Simulation summary

HgSn₂Pb₂S₅ (Cm) ((010) plane strained biaxially by +1.5%) was studied in r2SCAN+rVV10, where its E_strained − E_unstrained equals 3.402 meV atom⁻¹ and its average in-plane stress (tensile positive) equals 1.393 GPa.
Within LDA+U, zinc-blende ZnS (F4̄3m) ((110) plane strained biaxially by +2%) is found to have an E_strained − E_unstrained of 6.816 meV atom⁻¹ and an average in-plane stress (tensile positive) of 3.227 GPa.
Within EAM (force field), Ti2PtCuAl2 (P-6m2) (-2.4% uniaxial strain along [1-100], other dimensions held) is found to have an E_strained − E_unstrained of 3.836 meV atom⁻¹ and a uniaxial stress (tension positive) of -3.332 GPa.
Within rev-vdW-DF2, ZrHfI₄Cl₂ (C2) (+2% (001) biaxial strain, out-of-plane dimension fixed) is found to have an E_strained − E_unstrained of 1.477 meV atom⁻¹ and an average in-plane stress (tensile positive) of 0.392 GPa.
Within vdW-DF, AlIn₃NAs₃ (P3m1) ((0001) plane strained biaxially by +1.2%) is found to have an E_strained − E_unstrained of 2.567 meV atom⁻¹ and an average in-plane stress (tensile positive) of 1.278 GPa.
Within PBEsol+D3, Ga₂SiSe (I4̄2d) (+1% (100) biaxial strain, out-of-plane dimension fixed) is found to have an E_strained − E_unstrained of 1.822 meV atom⁻¹ and an average in-plane stress (tensile positive) of 1.359 GPa.
A freestanding sheet of Sn₂SeTe (under an in-plane biaxial strain of +2.4%) was studied in LDA, where its E_strained − E_unstrained equals 10.02 meV atom⁻¹ and its mean in-plane 2D stress (positive = tensile) equals 2.882 N/m.
lonsdaleite Si ((101̄0) plane strained biaxially by -3%) was studied in GFN1-xTB (tight binding), where its E_strained − E_unstrained equals 22.52 meV atom⁻¹ and its average in-plane stress (tensile positive) equals -5.582 GPa.
Within PET-OMat-S+D3(BJ) (machine-learned potential), ZnSr₂BaSi₂O₈ (P3̄m1) (-2.25% (112̄0) biaxial strain, out-of-plane dimension fixed) is found to have an E_strained − E_unstrained of 12.02 meV atom⁻¹ and an average in-plane stress (tensile positive) of -6.848 GPa.
beta-TaNO (P2₁/c) ((001) plane strained biaxially by -2%) was studied in PET-MAD-S 1.6 (machine-learned potential), where its E_strained − E_unstrained equals 16.04 meV atom⁻¹ and its average in-plane stress (tensile positive) equals -12.25 GPa.
stannite Cu2ZnSiTe4 (I-42m) (+2.4% biaxial strain in the (001) plane) was studied in PBEsol, where its E_strained − E_unstrained equals 6.167 meV atom⁻¹ and its average in-plane stress (tensile positive) equals 1.575 GPa.
Mo₃S₄Se₂ (Cm) (+3% (001) biaxial strain, out-of-plane dimension fixed) was studied in PET-OMat-S+D3(BJ) (machine-learned potential), where its E_strained − E_unstrained equals 14.57 meV atom⁻¹ and its average in-plane stress (tensile positive) equals 4.091 GPa.
RhGa (P213) (+1% biaxial strain in the (001) plane) was studied in optPBE-vdW, where its E_strained − E_unstrained equals 1.952 meV atom⁻¹ and its average in-plane stress (tensile positive) equals 2.348 GPa.
half-Heusler PtTiGe (F4̄3m) (uniaxial strain ε = +1.5% along [110]) was studied in mBEEF, where its E_strained − E_unstrained equals 1.677 meV atom⁻¹ and its uniaxial stress (tension positive) equals 2.342 GPa.
Within PET-OMat-S (machine-learned potential), GaIn₃As₂Sb₂ (Pmm2) (uniaxial strain ε = -1% along [010]) is found to have an E_strained − E_unstrained of 0.592 meV atom⁻¹ and a uniaxial stress (tension positive) of -0.610 GPa.
Within SevenNet-l3i5 (machine-learned potential), FeAl (Pm-3m) (+2% uniaxial strain along [110]) is found to have an E_strained − E_unstrained of 3.955 meV atom⁻¹ and a uniaxial stress (tension positive) of 5.319 GPa.
Pb2Sn2S3Te (Pmm2) (-2.4% uniaxial strain along [100]) was studied in PBEsol, where its E_strained − E_unstrained equals 2.868 meV atom⁻¹ and its uniaxial stress (tension positive) equals -1.396 GPa.
Within GFN1-xTB (tight binding), Ge-III ((100) plane strained biaxially by -1.5%) is found to have an E_strained − E_unstrained of 3.964 meV atom⁻¹ and an average in-plane stress (tensile positive) of -1.944 GPa.
RuIr₅Ta₂Ge₄ (I4/mmm) ((001) plane strained biaxially by +2.4%) was studied in HSE06 (remark: doubtful), where its E_strained − E_unstrained equals 23.18 meV atom⁻¹.
α-quartz SiO₂ (P3₂21) ((0001) plane strained biaxially by -2%) was studied in PET-OMAD-S (machine-learned potential), where its E_strained − E_unstrained equals 2.648 meV atom⁻¹ and its average in-plane stress (tensile positive) equals -1.681 GPa.
Within HSE06, Cu3AsS4 (P-43m) (-2% uniaxial strain along [110]) is found to have an E_strained − E_unstrained of 2.144 meV atom⁻¹ and a uniaxial stress (tension positive) of -1.885 GPa.
Ni₃PtFe₃Mn (Imm2) (+1% (001) biaxial strain, out-of-plane dimension fixed) was studied in PET-OMat-S (machine-learned potential), where its E_strained − E_unstrained equals 1.875 meV atom⁻¹ and its average in-plane stress (tensile positive) equals 2.425 GPa.
Within PBEsol, In₆As₅N (P31m) ((101̄0) plane strained biaxially by +0.5%) is found to have an E_strained − E_unstrained of 0.398 meV atom⁻¹ and an average in-plane stress (tensile positive) of 0.531 GPa.
Zn₂SiO₄-V (Imma) ((001) plane strained biaxially by -1.5%) was studied in r2SCAN, where its E_strained − E_unstrained equals 4.230 meV atom⁻¹ and its average in-plane stress (tensile positive) equals -4.633 GPa.
BaGe₄O₉ (P321) ((112̄0) plane strained biaxially by -1.6%) was studied in r2SCAN, where its E_strained − E_unstrained equals 3.857 meV atom⁻¹ and its average in-plane stress (tensile positive) equals -2.714 GPa.
wurtzite BeS (+2% (0001) biaxial strain, out-of-plane dimension fixed) was studied in AM05, where its E_strained − E_unstrained equals 8.095 meV atom⁻¹ and its average in-plane stress (tensile positive) equals 4.412 GPa.
Within MS2, LaCoO3 (R-3c) (-0.5% biaxial strain in the (0001) plane) is found to have an E_strained − E_unstrained of 0.762 meV atom⁻¹ and an average in-plane stress (tensile positive) of -1.815 GPa.
Within LDA, NaAgF6 (R-3) (+2% uniaxial strain along [1-100], other dimensions held) is found to have an E_strained − E_unstrained of 0.763 meV atom⁻¹ and a uniaxial stress (tension positive) of 0.953 GPa.
Within PET-OMAD-S (machine-learned potential), BiGaPt₂Zr₂ (I4̄2d) ((110) plane strained biaxially by +1%) is found to have an E_strained − E_unstrained of 2.998 meV atom⁻¹ and an average in-plane stress (tensile positive) of 2.228 GPa.
NbAs (I4₁md) (uniaxial strain ε = -2.25% along [110]) was studied in HSEsol, where its E_strained − E_unstrained equals 10.59 meV atom⁻¹ and its uniaxial stress (tension positive) equals -9.135 GPa.
Hg₃CdO₄ (Pm) ((010) plane strained biaxially by +2%) was studied in optB86b-vdW, where its E_strained − E_unstrained equals 4.366 meV atom⁻¹ and its average in-plane stress (tensile positive) equals 2.213 GPa.
zinc-blende GaSb (under +1.5% shear between [110] and [001]) was studied in PET-OMat-S (machine-learned potential), where its E_strained − E_unstrained equals 0.828 meV atom⁻¹ and its σ_shear equals 0.579 GPa.